DFT results

formula; symmetry; system; theory; result
LaTiₓPd₁₋ₓO₃ (x = 0.25); Pnma; random-alloy phase; r2SCAN+U; "mean nearest neighbour distances (Ti–O) 1.98 Å; mean nearest neighbour distances (Pd–O) 2.14 Å"
Cu₂Hg₀.₇₅Mn₀.₂₅GeS₄; Pmn2₁; random-alloy phase; r²SCAN; "mean nearest neighbour distances (Hg–S) 2.57 Å; mean nearest neighbour distances (Mn–S) 2.44 Å"
ZnSn(Sb₁₋ₓPₓ)₂ (x = 0.896); I4̄2d; random-alloy phase; r2SCAN+rVV10; "mean nearest neighbour distances (Zn–Sb) 2.59 Å; mean nearest neighbour distances (Zn–P) 2.38 Å; mean nearest neighbour distances (Sn–Sb) 2.74 Å; mean nearest neighbour distances (Sn–P) 2.53 Å"
YN₁₋ₓSₓ (x = 0.767); Fm3̄m; random-alloy phase; r²SCAN; "mean nearest neighbour distances (Y–N) 2.52 Å; mean nearest neighbour distances (Y–S) 2.76 Å"